At the r2SCAN+rVV10 level, NH4Br3 (Cm) shows a density of 3.08 g/cm^3, an energy relative to the most stable decomposition products of 25 meV per atom and a cohesion energy of 2.76 eV per atom.

According to r2SCAN+rVV10, Rh2Ge3Te3 (R-3) has a density of 7.43 g/cm^3, a cohesion energy of 4.31 eV per atom and a D(E_F) of 0.005 per eV per atom.

At the r2SCAN+rVV10 level, thallium bismuth disulfide (TlBiS2) (I41/amd) shows a density of 7.62 g/cm^3, a cohesion energy of 3.14 eV per atom and a D(E_F) of 0.112 per eV per atom.

At the r2SCAN level, barium indium tantalate (Ba2InTaO6) (Fm-3m) shows a density of 7.73 g/cm^3, an energy relative to the most stable decomposition products of -71 meV per atom and a cohesion energy of 6.13 eV per atom.

According to r2SCAN+U, Li4Fe3O8 (P4332) has a density of 3.86 g/cm^3 and an energy relative to the most stable decomposition products of 60 meV per atom.

At the r2SCAN level, CsSiCl3 (R3m) shows a density of 2.69 g/cm^3, an energy relative to the most stable decomposition products of 167 meV per atom and a cohesion energy of 3.31 eV per atom.

According to r2SCAN, CaF2·5H2O (P1) has a density of 1.72 g/cm^3, an energy relative to the most stable decomposition products of 40 meV per atom and a cohesion energy of 3.84 eV per atom.

At the PBEsol level, TlAgF6 (P-1) shows a density of 5.54 g/cm^3.

According to PBE, lutetium carbodiimide (Lu2(CN2)3) (R32) has a density of 4.56 g/cm^3 and a cohesion energy of 6.51 eV per atom.

At the r2SCAN level, PbCuAsO4 (P-1) shows a density of 6.34 g/cm^3, an energy relative to the most stable decomposition products of 4 meV per atom and a cohesion energy of 4.22 eV per atom.

At the r2SCAN+rVV10 level, Rb3In2As3 (P-62m) shows a density of 4.27 g/cm^3 and a cohesion energy of 2.63 eV per atom.

At the r2SCAN level, VBe4C3 (R-3m) shows a density of 3.49 g/cm^3, an energy relative to the most stable decomposition products of 63 meV per atom, a cohesion energy of 5.64 eV per atom and a D(E_F) of 0.14 per eV per atom.